Q: What does r2SCAN meta-GGA give for monoclinic indium digermanate?
A: The electron effective mass is 0.28 m_e.

Q: What does DFT (PBEsol) give for rock-salt calcium monosulfide (Fm$\bar{3}$m) ((001) in-plane biaxial strain of +1.5%, no out-of-plane cell relaxation) (remark: doubtful)?
A: The electron effective mass is 0.41 m_e.

Q: What does optB88-vdW give for B$_{6}$N$_{5}$P (R32) (under 2 GPa)?
A: The electron effective mass is 0.73 m_e.

Task: estimate the BLYP result for Sn3HfF10 (Pmmm).
Answer: electron effective mass 0.45 m_e